Simulation summary

Compound & Space group & Method & Result \\
\hline
Cd$_{2}$HfSnO$_{6}$ & Cm & PBEsol & volume of the conventional unit cell (Z = 2) 270.6 Å³; volume per atom 13.53 Å³ \\
In$_{5}$BN$_{6}$ & P3m1 & PBE & unit cell volume 177.6 Å³; number of atoms in the cell 12 \\
Bi2O2S & Fmmm & LDA & cell volume (20 atoms) 340.5 Å³ \\
willemite-II Si3N4 & I-43d & CHGNet 0.3.0 (machine-learned potential) & unit cell volume (Z = 4) 273.0 Å³; volume per atom 9.751 Å³ \\
TaRu$_{3}$ & P6$_{3}$/mmc & mBEEF & volume of the conventional unit cell (8 atoms) 113.8 Å³ \\
YFeAsO$_{6}$ & P312 & r²SCAN+U+rVV10 & unit cell volume (Z = 1) 99.36 Å³; volume per atom 11.04 Å³ \\
KGaSn & P6$_{3}$/mmc & PBEsol & volume of the conventional unit cell (Z = 2) 194.6 Å³; volume per atom 32.43 Å³ \\
ScCoRhSi2 & I-4m2 & HSE06 & unit cell volume 143.3 Å³; number of atoms in the cell 10; volume per atom 14.33 Å³ \\
Rb$_{2}$GeS$_{2}$ & P2$_{1}$/m & r²SCAN+rVV10 & cell volume V 299.7 Å³; number of formula units Z 2; volume per atom 29.97 Å³ \\
LiSr$_{2}$AgO$_{4}$ & P4/mmm & SG4 & unit-cell volume (Z = 1) 109.5 Å³ \\
ZnIn$_{2}$Se$_{4}$ & P$\bar{4}$2m & PBEsol & unit cell volume (Z = 1) 185.9 Å³ \\
MgPdInSn & P3m1 & optB86b-vdW & cell volume V (4 atoms) 91.89 Å³ \\
MgCo$_{4}$O$_{5}$ & I$\bar{4}$ & PBEsol & conventional cell volume 218.8 Å³; number of atoms in the cell 20 \\
Tb$_{4}$Fe$_{7}$Sn$_{6}$ & Im$\bar{3}$m & PBE & unit cell volume (34 atoms) 656.2 Å³; volume per atom 19.30 Å³ \\
AlSb & Pmmn & r2SCAN & unit cell volume 94.17 Å³; number of atoms in the cell 4 \\
CsK$_{3}$Pb$_{4}$O$_{6}$ & R3 & r²SCAN+rVV10 & cell volume V (hexagonal axes) 938.7 Å³; number of formula units Z 3 \\
Zr$_{9}$O$_{2}$N$_{4}$ & P$\bar{3}$c1 & PBEsol & volume of the conventional unit cell 422.1 Å³; number of formula units Z 2 \\
ZrHf$_{7}$Si$_{8}$ & Pmmm & PET-MAD-S 1.6 (machine-learned potential) & cell volume 282.5 Å³; number of formula units Z 1 \\
Mn$_{3}$Ni$_{2}$Si & Fd$\bar{3}$m & r2SCAN & unit cell volume (96 atoms) 1217 Å³ \\
MoNi$_{2}$Si$_{2}$ & I4/mmm & PBEsol & volume of the unit cell 122.2 Å³; number of atoms in the cell 10 \\
RuPS & P2$_{1}$/c & PBE & unit-cell volume (12 atoms) 184.3 Å³ \\
RbTaF3 & Pm-3m & r²SCAN+SOC & cell volume V (5 atoms) 80.50 Å³ \\
SrLaPt2Zn2 & P-3m1 & r2SCAN & unit cell volume 138.3 Å³; number of formula units Z 1; volume per atom 23.06 Å³ \\
ZrTeI & P$\bar{1}$ & r²SCAN+rVV10 & unit-cell volume (6 atoms) 198.0 Å³ \\